DFT results

When the cesium thallium telluride CsTlTe₅ in #63 is calculated with r²SCAN+rVV10, the shear modulus is 8 GPa and the modulus of elasticity is 21 GPa.

We ran r²SCAN on Sc3GaN in Cmcm and found that its shear modulus is 77.9 GPa, its modulus of elasticity is 188 GPa, its transverse contraction ratio is 0.21, its density is 4.29 g/cm^3, its inverse volume compressibility is 107 GPa and its universal elastic anisotropy index is 0.09.

When n-decane (C₁₀H₂₂) is calculated with r²SCAN+rVV10, the shear modulus is 5.7 GPa, the modulus of elasticity is 14.3 GPa, the transverse contraction ratio is 0.27, the density is 1.02 g/cm^3, the inverse volume compressibility is 9.4 GPa and the universal elastic anisotropy index is 2.3.

We ran r²SCAN+U on Ba₄CaMn₂MoO₁₂ in #160 and found that its shear modulus is 28 GPa and its modulus of elasticity is 77 GPa.

We ran r²SCAN on the magnesium manganese selenide MgMnSe₂ in #166 and found that its shear modulus is 42 GPa and its modulus of elasticity is 105 GPa.

We ran r²SCAN+rVV10 on KGeAs in P63mc and found that its shear modulus is 25 GPa and its modulus of elasticity is 61 GPa.

We ran r²SCAN+U on ZnVP₂O₇ in #2 and found that its shear modulus is 59.1 GPa, its modulus of elasticity is 154 GPa, its transverse contraction ratio is 0.30, its density is 3.95 g/cm^3, its inverse volume compressibility is 125 GPa and its universal elastic anisotropy index is 1.1.

We ran r²SCAN+U on the calcium zirconium vanadium oxide Ca₂ZrVO₆ in #12 and found that its shear modulus is 87.7 GPa, its modulus of elasticity is 226 GPa, its transverse contraction ratio is 0.29, its density is 4.43 g/cm^3, its inverse volume compressibility is 177 GPa and its universal elastic anisotropy index is 0.30.

When bixbyite-type Tm₂S₃ is calculated with r²SCAN, the shear modulus is 31.3 GPa, the modulus of elasticity is 82.2 GPa, the transverse contraction ratio is 0.31, the density is 5.92 g/cm^3, the inverse volume compressibility is 73.5 GPa and the universal elastic anisotropy index is 0.02. Experimentally, Tm2S3 (new type) has a density of 6.06 g/cm³ (phase obtained by shock compression).

We ran r²SCAN on the Eu-Be compound EuBe₁₃ in #226 and found that its shear modulus is 126 GPa, its modulus of elasticity is 268 GPa, its transverse contraction ratio is 0.07, its density is 3.28 g/cm^3, its inverse volume compressibility is 103 GPa and its universal elastic anisotropy index is 0.02. Experimentally, it has a density of 3.282 g/cm³ (X-ray density).

When Zn₂GeSiN₄ in #121 is calculated with r²SCAN, the shear modulus is 114 GPa, the modulus of elasticity is 289 GPa, the transverse contraction ratio is 0.27, the density is 5.57 g/cm^3, the inverse volume compressibility is 206 GPa and the universal elastic anisotropy index is 0.90.

When the V-Fe-Ru compound V₄Fe₃Ru₂ in #164 is calculated with r²SCAN, the shear modulus is 89.6 GPa, the modulus of elasticity is 234 GPa, the transverse contraction ratio is 0.30, the density is 8.26 g/cm^3, the inverse volume compressibility is 198 GPa and the universal elastic anisotropy index is 0.10.

We ran r²SCAN on TiVGeC in #164 and found that its shear modulus is 121 GPa, its modulus of elasticity is 298 GPa, its transverse contraction ratio is 0.23, its density is 6.10 g/cm^3, its inverse volume compressibility is 183 GPa and its universal elastic anisotropy index is 0.17.

We ran r²SCAN on Cu₂HgSiSe₃S in #8 and found that its shear modulus is 26.5 GPa, its modulus of elasticity is 70.5 GPa, its transverse contraction ratio is 0.33, its density is 5.99 g/cm^3, its inverse volume compressibility is 68.9 GPa and its universal elastic anisotropy index is 0.87.

We ran r²SCAN on La2Zn2In in P4/mbm and found that its shear modulus is 25.4 GPa, its modulus of elasticity is 65.7 GPa, its transverse contraction ratio is 0.29, its density is 6.78 g/cm^3, its inverse volume compressibility is 51.8 GPa and its universal elastic anisotropy index is 0.58.

We ran r²SCAN on double perovskite NaBa₂ReO₆ and found that its shear modulus is 53.5 GPa, its modulus of elasticity is 135 GPa, its transverse contraction ratio is 0.26, its density is 6.74 g/cm^3, its inverse volume compressibility is 93.8 GPa and its universal elastic anisotropy index is 0.02.

We ran r²SCAN on the Lu-Pd-Al compound LuPdAl in #189 and found that its shear modulus is 32 GPa and its modulus of elasticity is 87 GPa.

When the calcium rhodium boride Ca₂Rh₅B₄ in #69 is calculated with r²SCAN, the shear modulus is 88.5 GPa, the modulus of elasticity is 226 GPa, the transverse contraction ratio is 0.28, the density is 7.08 g/cm^3, the inverse volume compressibility is 169 GPa and the universal elastic anisotropy index is 0.27.

When the barium strontium tantalum oxide Ba₃SrTa₂O₉ in #164 is calculated with r²SCAN, the shear modulus is 60.0 GPa, the modulus of elasticity is 152 GPa, the transverse contraction ratio is 0.27, the density is 7.16 g/cm^3, the inverse volume compressibility is 105 GPa and the universal elastic anisotropy index is 0.61.

We ran r²SCAN on Pb3(AsO4)2 in P21/c and found that its shear modulus is 25.1 GPa, its modulus of elasticity is 64.2 GPa, its transverse contraction ratio is 0.28, its density is 7.46 g/cm^3, its inverse volume compressibility is 45.8 GPa and its universal elastic anisotropy index is 0.87. In the lab, Pb3(AsO4)2 (P21/c) shows a density of 7.8 g/cm³.

When the Sc-Rh-Sn compound ScRhSn₂ in #63 is calculated with r²SCAN, the shear modulus is 32.7 GPa, the modulus of elasticity is 89.1 GPa, the transverse contraction ratio is 0.36, the density is 7.87 g/cm^3, the inverse volume compressibility is 106 GPa and the universal elastic anisotropy index is 1.8.

We ran r²SCAN+rVV10 on the silver scandium indium telluride Ag₂ScInTe₄ in #121 and found that its shear modulus is 8 GPa and its modulus of elasticity is 23 GPa.

When the zinc tin antimonide Zn₂SnSb₂ in #12 is calculated with r²SCAN+rVV10, the shear modulus is 26 GPa and the modulus of elasticity is 66 GPa.

We ran r²SCAN on the Ti-In compound Ti₅In in #189 and found that its shear modulus is 49.9 GPa, its modulus of elasticity is 130 GPa, its transverse contraction ratio is 0.30, its density is 5.47 g/cm^3, its inverse volume compressibility is 110 GPa and its universal elastic anisotropy index is 0.24.

We ran r²SCAN+rVV10 on the magnesium gallium tin arsenide MgGa₂SnAs₄ in #121 and found that its shear modulus is 32.9 GPa, its modulus of elasticity is 84.3 GPa, its transverse contraction ratio is 0.28, its density is 4.87 g/cm^3, its inverse volume compressibility is 63.7 GPa and its universal elastic anisotropy index is 0.55.

We ran r²SCAN on the manganese gallium silicide MnGaSi in #129 and found that its shear modulus is 135 GPa and its modulus of elasticity is 325 GPa.

We ran r²SCAN on the Zr-Ta-Cu compound ZrTaCu in #129 and found that its shear modulus is 53.3 GPa, its modulus of elasticity is 142 GPa, its transverse contraction ratio is 0.33, its density is 10.6 g/cm^3, its inverse volume compressibility is 143 GPa and its universal elastic anisotropy index is 0.16.

We ran r²SCAN on the manganese platinum antimonide MnPt₅Sb in #123 and found that its shear modulus is 72.6 GPa, its modulus of elasticity is 194 GPa, its transverse contraction ratio is 0.34, its density is 16.2 g/cm^3, its inverse volume compressibility is 196 GPa and its universal elastic anisotropy index is 0.36.

We ran r²SCAN on the titanium palladium silicide Ti₂PdSi₂ in #127 and found that its shear modulus is 103 GPa, its modulus of elasticity is 256 GPa, its transverse contraction ratio is 0.25, its density is 5.83 g/cm^3, its inverse volume compressibility is 167 GPa and its universal elastic anisotropy index is 0.31.

When rocksalt SrPo is calculated with r²SCAN+rVV10, the shear modulus is 21 GPa and the modulus of elasticity is 51 GPa.

We ran r²SCAN+rVV10 on W₃TeSe₅ in #160 and found that its shear modulus is 37 GPa and its modulus of elasticity is 89 GPa.

When TiVO4 in C2/m is calculated with r²SCAN+U, the shear modulus is 62.8 GPa, the modulus of elasticity is 169 GPa, the transverse contraction ratio is 0.34, the density is 3.84 g/cm^3, the inverse volume compressibility is 177 GPa and the universal elastic anisotropy index is 0.50.